{"compound": "SrBr2", "space_group": "C2/m, monoclinic", "method": "DFT (r2SCAN)", "total spin moment [μB per formula unit]": 0.00}
{"compound": "Ca2MgGe2", "space_group": "C2/m", "method": "DFT (r2SCAN)", "total spin moment per formula unit [μB]": 0.00}
{"compound": "YRh4Cd", "space_group": "F-43m, cubic", "method": "DFT (r2SCAN)", "magnetic moment per formula unit [μB]": 0.00}
{"compound": "3C-GaP", "method": "r2SCANh", "net magnetic moment [μB/formula unit]": 0.00}
{"compound": "BaPdGa3", "space_group": "Cmcm", "method": "DFT (r2SCAN)", "total spin moment [μB per formula unit]": 0.00}
{"compound": "RbKGe2I6", "space_group": "R3, rhombohedral", "method": "DFT (r2SCAN)", "magnetic moment [μB/formula unit]": 0.00}
{"compound": "YPtCd2", "space_group": "Fm-3m, cubic", "method": "DFT (r2SCAN)", "net magnetic moment [μB/formula unit]": 0.00}
{"compound": "Ba2CrRuO6", "space_group": "P-6m2, hexagonal", "method": "DFT (r2SCAN)", "magnetic moment per formula unit [μB]": 0.00}
{"compound": "HgCd5O6", "space_group": "C2/m, monoclinic", "method": "r2SCANh", "total spin moment [μB/formula unit]": 0.00}
{"compound": "VNi12Sb3", "space_group": "P4/mmm, tetragonal", "method": "DFT (r2SCAN)", "net moment [μB/formula unit]": 1.53}
{"compound": "Ba2AlNbO6", "space_group": "Fm-3m", "method": "hybrid DFT (HSE06)", "net magnetic moment [μB per formula unit]": 0.00}
{"compound": "Ti5Ge", "space_group": "Cmcm, orthorhombic", "method": "DFT (r2SCAN)", "total spin moment [μB/formula unit]": 0.1}
{"compound": "Ca2Fe2O4BrCl", "space_group": "Cm, monoclinic", "method": "DFT (PBEsol)", "remark": "another spin order may be lower", "total spin moment per formula unit [μB]": 7.78}
{"compound": "TiCo5", "space_group": "Cmmm, orthorhombic", "method": "DFT (r2SCAN)", "remark": "doubtful", "magnetic moment [μB per formula unit]": 6.88}
{"compound": "TiGeSi", "space_group": "Fdd2", "method": "DFT (PBEsol)", "total magnetic moment [μB/formula unit]": 0.00}
{"compound": "PbMn2SeTe2", "space_group": "P3m1, trigonal", "method": "DFT (r2SCAN)", "remark": "not the ground state", "net magnetic moment [μB per formula unit]": 10.00}
{"compound": "(CF4)(ClF3)", "space_group": "Cm", "method": "rev-vdW-DF2", "magnetic moment [μB/formula unit]": 0.00}
{"compound": "TaCo2Al", "space_group": "Fm-3m", "method": "mBEEF", "net moment [μB/formula unit]": 2.0}
{"compound": "Hf2S", "space_group": "P6_3/mmc, hexagonal", "method": "DFT (r2SCAN)", "total magnetization per formula unit [Bohr magnetons]": 0.00}
{"compound": "CoNiSi2", "space_group": "Pmm2, orthorhombic", "method": "DFT (PBEsol)", "total magnetic moment [μB per formula unit]": 0.30}
{"compound": "Th3Al2Si3H", "space_group": "P-62m, hexagonal", "method": "DFT (r2SCAN)", "total magnetic moment [μB per formula unit]": 0.00}
{"compound": "K5BaH2", "space_group": "P-3m1, trigonal", "method": "r2SCAN+rVV10", "magnetic moment [μB per formula unit]": 0.25}
{"compound": "Fe2Co", "space_group": "I4/mmm, tetragonal", "method": "DFT (PBEsol)", "magnetic moment [μB/formula unit]": 6.89}
{"compound": "Ba2AmTeO6", "space_group": "R-3, rhombohedral", "method": "DFT (r2SCAN)", "net moment per formula unit [μB]": 6.0}
{"compound": "TaWO4", "space_group": "Pmn2_1, orthorhombic", "method": "r2SCAN+U", "net magnetic moment [μB per formula unit]": 0.51}
{"compound": "Ag5Cr2F12", "space_group": "P-1, triclinic", "method": "r2SCAN+U", "net magnetic moment [μB/formula unit]": 5.00}
{"compound": "FeCoP2S6", "space_group": "C2", "method": "DFT (LDA)", "remark": "another spin order may be lower", "total spin moment per formula unit [μB]": 5.23}
{"compound": "Fe3In", "space_group": "P6_3/mmc, hexagonal", "method": "MS-PBEl", "remark": "another spin order may be lower", "net magnetic moment [μB per formula unit]": 7.49}
{"compound": "BeCdGe2P4", "space_group": "I-42m, tetragonal", "method": "DFT (r2SCAN)", "total spin moment [μB per formula unit]": 0.00}
{"compound": "TiRuO3", "space_group": "R-3, rhombohedral", "method": "r2SCAN+U+rVV10", "net magnetic moment [μB/formula unit]": 0.00}
{"compound": "CrZrAs2", "space_group": "P-3m1", "method": "DFT (LDA)", "magnetic moment per formula unit [μB]": 0.00}
{"compound": "FeSe2", "space_group": "P1, triclinic", "method": "DFT (r2SCAN)", "magnetic moment [μB per formula unit]": 0.9}